{"compound": "ThCu2Si2", "space_group": "I4/mmm", "method": "r²SCAN + spin-orbit coupling", "remark": "The undoped crystal's own electrons and holes change the coefficient by 10 μV/K or more up to 10²¹ per cm³ at 300 K, up to 10²¹ at 600 K and up to 10²¹ at 900 K, and the second set's often at heavier doping and lower temperature too. Those values, of which some even have their sign reversed, hang on the overlap, and on giving electrons and holes the same relaxation time. r2SCAN can close a real gap", "S (undoped, τ ∝ 1/DOS, 300 K) [uV/K]": -11, "S (undoped, τ ∝ 1/DOS, 600 K) [uV/K]": -6, "S (undoped, τ ∝ 1/DOS, 900 K) [uV/K]": 1}